Crystal	Symmetry	Theory	Remark	Result
Cu3PAs	P-6m2	optB88-vdW	-	volume of the conventional unit cell (5 atoms) 90.13 Å³
Rh6W5Hf5Mg2	No. 164	GGA-PBE	-	volume of the conventional unit cell (18 atoms) 301.0 Å³
Zn2N	P-3m1	r²SCAN	-	volume of the conventional unit cell (Z = 2) 80.82 Å³
Pd4GeSi	P-6	GGA-PBEsol	-	volume of the conventional unit cell 258.1 Å³; number of atoms in the cell 18
Ag3Pt2	No. 139	SevenNet-l3i5 (machine-learned potential)	-	volume of the conventional unit cell 169.5 Å³; number of atoms in the cell 10; volume per atom 16.95 Å³
Ga6CuSr	No. 123	r²SCAN	-	volume of the conventional unit cell 151.2 Å³; number of atoms in the cell 8; volume per atom 18.90 Å³
Cs2TcI6	Fm-3m	r2SCAN+rVV10	-	volume of the conventional unit cell 1478 Å³; number of formula units Z 4
Ni12Si5	No. 87	r²SCAN	-	volume of the conventional unit cell (34 atoms) 373.3 Å³
barium titanium borate (BaTi(BO3)2)	No. 166	r2SCAN+rVV10	-	volume of the conventional unit cell (hexagonal axes) 353.4 Å³; number of formula units Z 3
YCaCu3S4	No. 215	GGA-PBEsol	-	volume of the conventional unit cell 194.2 Å³; number of formula units Z 1
hexagonal iron germanide	-	r²SCAN	doubtful	volume of the conventional unit cell (6 atoms) 88.54 Å³
Ba3Y4O9	R3	PET-OMAD-S (machine-learned potential)	-	volume of the conventional unit cell (hexagonal axes, Z = 3) 800.8 Å³
ZnMgC	No. 93	r²SCAN	-	volume of the conventional unit cell (Z = 4) 146.5 Å³; volume per atom 12.21 Å³
AlLaAgIn	F-43m	r²SCAN	-	volume of the conventional unit cell (16 atoms) 377.4 Å³; volume per atom 23.59 Å³
CuBa2TeO6	No. 139	GGA-PBEsol	-	volume of the conventional unit cell (Z = 2) 266.0 Å³; volume per atom 13.30 Å³
PdTiZr	No. 63	TM	-	volume of the conventional unit cell 214.3 Å³; number of formula units Z 4
Al3As2Sb	No. 156	GGA-PBEsol	-	volume of the conventional unit cell (6 atoms) 149.9 Å³; volume per atom 24.98 Å³
Co2VTaNaSb3	No. 156	r²SCAN	-	volume of the conventional unit cell 161.7 Å³; number of formula units Z 1; volume per atom 20.21 Å³
TaPb2ScS6	No. 225	GGA-PBE	-	volume of the conventional unit cell 943.8 Å³; number of atoms in the cell 40
gallium phosphide (GaP)	-	GGA-PBEsol	-	volume of the conventional unit cell (8 atoms) 160.9 Å³
GaLiPdPt	No. 99	r²SCAN	-	volume of the conventional unit cell 54.55 Å³; number of atoms in the cell 4
RhYP	No. 62	BEEF-vdW	-	volume of the conventional unit cell 208.3 Å³; number of formula units Z 4
LiRbSO	No. 156	PET-OMAD-S (machine-learned potential)	-	volume of the conventional unit cell (8 atoms) 176.1 Å³
Cs2NaZnF6	Fm-3m	r2SCAN+SOC	-	volume of the conventional unit cell 658.3 Å³; number of formula units Z 4; volume per atom 16.46 Å³